[r2SCANh] Ca2SnAsS6O24 [R3]: calculated lowest direct bandgap = 2.70 eV, calculated band gap in the presence of spin-orbit coupling = 2.63 eV, theoretical density = 2.91 g/cm^3, formation energy ΔE_cp relative to the most competing phases = 24 meV atom⁻¹
[HSE06] Co4Pd [#166] (remark: doubtful: it includes the strain energy of another functional's geometry): E_f = -0.1 eV/atom
[r2SCAN] zinc oxalate [#14]: C44 = 59.3 GPa, C55 = 33.2 GPa, C66 = 26.5 GPa, C15 = 25.4 GPa, C25 = 2.7 GPa, C35 = 5.4 GPa
[r2SCAN+D3(BJ)-ATM] Cu2Ga2SeS3 [C2]: E_f = -0.7 eV/atom
[r2SCAN+rVV10] (001)-oriented AsCdPSn surface [#24]: surface energy γ = 0.8 J/m2
[r2SCAN] FrO2Tb [#194]: hole eff. mass (ab plane) = 2.5 mₑ, hole effective mass along the c axis = 0.64 mₑ
[HSE06] Ge2LaMnPd [#119]: net spin moment = 0.9 μB per atom
[r2SCAN] Au5Ba [#216]: E_f = -0.4 eV/atom
[PET-OMat-S (machine-learned potential)] V6MnCo [Cmmm], +1.5% biaxial strain in the (010) plane: elastic strain energy = 6.140 meV atom⁻¹, average of the two in-plane principal stresses (tension taken as positive) = 5.184 GPa
[r2SCAN] RhH [Fm-3m], (110) surface, ending in RhH over RhH: magnetization integrated within the sphere around each topmost Rh atom = 0.57 Bohr magnetons
[HSE06 with spin–orbit coupling] stannite-type Cu2HgSiTe4, electrons: peak thermoelectric power factor per relaxation time at 300 K = 4.5 ×10¹⁰ W/(m K² s), peak thermoelectric power factor per relaxation time at 600 K = 13 ×10¹⁰ W/(m K² s), peak thermoelectric power factor per relaxation time at 900 K = 25 ×10¹⁰ W/(m K² s)
[RPA, on RPBE's structures] (001)-oriented Ga3GeRu4 surface [#47]: CO adsorption energy (RPA) = -1.77 eV
[r2SCAN+U] FeKO6Te [#149]: E_hull = 80 meV atom⁻¹, theoretical density = 3.99 g/cm^3, ΔE_f with SOC = -1.304 eV/atom
[r2SCAN] (001)-oriented GeN6Ti2Zn3 surface [#8] (remark: may be polar): surface energy γ = 1.8 J/m2
[r2SCAN+rVV10] SiC(110) (F-43m)/cubic LiBr(110) interface, coincidence cell 2: work of interfacial separation = 0.736 J/m2, closest atomic contact across the interface = 2.08 Å, potential step due to the interface dipole = 1.09 eV
[r2SCAN] C2Nb4SnTe [#187]: (ρλ)_max (worst transport axis) = 28.9 ×10⁻¹⁶ Ω m²